DFT results

r2SCAN gives NbAuAl (space group P63/mmc) a nearest-neighbour Au–Al distance of 2.56 Å and a shortest Nb–Nb bond length of 2.94 Å.
PBEsol predicts that lithium zirconium oxide (Li2ZrO3) (space group Cmmm, orthorhombic) has a volume of 10.6 A^3/atom.
HSE06 predicts that caesium ozonide (CsO3) (space group P21/c, monoclinic) has a maximum absolute local magnetic moment on O (atomic-sphere integration) of 0.30 μ_B.
r2SCAN predicts that dilanthanum trisulfide (La2S3) (space group P-3m1, trigonal) has a computed band-gap energy of 2.63 eV. Measurements on La2S3 (phase not stated) find a band gap of 3.0 eV.
r2SCAN predicts that Li2Ce2Ge3 (space group Cmcm) has an electron occupation of the 5d subshell per cerium atom of 2.2, a cerium 5d band centre (filled states only, Fermi level at zero) of -2.18 eV, an electron occupation of the 4f subshell per cerium atom of 1.2, a cerium 4f band centre (filled states only, Fermi level at zero) of -0.32 eV, an electron occupation of the 4s subshell per germanium atom of 1.4 and a germanium 4s band centre (filled states only, Fermi level at zero) of -8.27 eV.
r2SCAN gives Zn5CuSr6 (space group Cmmm, orthorhombic) a nearest-neighbour Sr–Zn distance of 3.29 Å and a nearest-neighbour Sr–Cu distance of 3.31 Å.
r2SCAN+D3(BJ)-ATM predicts that ordered Mg0.5Zn0.5S (space group Pmc21, orthorhombic) has a softest optical mode frequency at q = 0 (negative if unstable) of 66.53 1/cm, an average high-frequency dielectric constant of 4.503 and an orientationally averaged refractive index in the long-wavelength limit of 2.122.
r2SCAN+U predicts that low-temperature ludwigite Fe3O5B has a hole eff. mass (b direction) of 1.9 mₑ.